Computed values

crystal; symmetry; case; method; remark; result
Mg2Al2CdS6; C2/m; -; PET-OMat-S (machine-learned potential); -; volume 18.9 Å³ per atom
Sc4CSeS2; Cmmm; -; HSE; -; density of states within about 0.4 eV of the Fermi level 0.254 states/eV per atom
HfNb11; Cmmm; -; r²SCAN; metallic, and in good metals electrons carry most of the heat; "bulk over shear modulus 6.77; longitudinal sound speed 4.67 km/s; transverse sound speed 1.64 km/s; mean sound speed 1.86 km/s; Debye temperature 210 K; minimum lattice thermal conductivity 0.64 W/(m K)"
SbNO2Cl6; Cmmm; -; HSE06+D3(BJ); -; computed band gap 1.90 eV
BaMnTeO6; P312; at 600 K; r2SCAN+U; -; "lattice thermal conductivity 4.0 W/(m K); isotopically pure lattice thermal conductivity 4.0 W/(m K); lattice thermal conductivity in 100 nm grains 3.3 W/(m K); lattice thermal diffusivity 1.5 mm²/s; isochoric heat capacity 2.59 MJ/(m³ K); heat capacity weighted anharmonic linewidth percent of frequency 2.0"
Sr2RuAlO6; Fm-3m; -; r²SCAN; "not the ground state; without LO-TO splitting"; top optical phonon 821 cm⁻¹
FeCl2F6; R-3; at 3 GPa; PBEsol+DMFT; -; "largest lasting moment of a d shell in the paramagnet 2.937 μB; largest instantaneous moment of a d shell 3.147 μB"
ScZrSn; P4/nmm; -; r²SCAN; -; states at the Fermi level 0.54 per eV per atom